According to PET-OMat-S (machine-learned potential), Ag2LiScCl6 (Fm-3m) has a unit-cell volume (Z = 4) of 954.4 Å³ and a volume per atom of 23.86 Å³.
According to r2SCAN+D4, CsK3Cl4 (Cmmm) has a unit-cell volume of 540.5 Å³ and a number of formula units Z of 2.
According to PET-OMat-S (machine-learned potential), MoW2Mn6Si3 (C2/m) has a unit-cell volume (Z = 2) of 292.4 Å³ and a volume per atom of 12.19 Å³.
According to PBEsol, GeAl2ZrO6 (P-3m1) has a unit-cell volume (10 atoms) of 112.4 Å³ and a volume per atom of 11.24 Å³.
At the r2SCAN+rVV10 level, Na2Cu(C5O5)2·6H2O (P-1) shows a unit-cell volume (Z = 1) of 398.5 Å³ and a volume per atom of 9.720 Å³.
At the EAM (force field) level, Ti4AgAl5 (P4/mmm) shows a unit-cell volume (Z = 1) of 173.5 Å³.
At the LDA level, 2H graphite (carbon) shows a unit-cell volume of 34.30 Å³ and a number of atoms in the cell of 4.
According to SCAN, B2 MgAg (Pm-3m) has a unit-cell volume of 34.94 Å³, a number of formula units Z of 1 and a volume per atom of 17.47 Å³.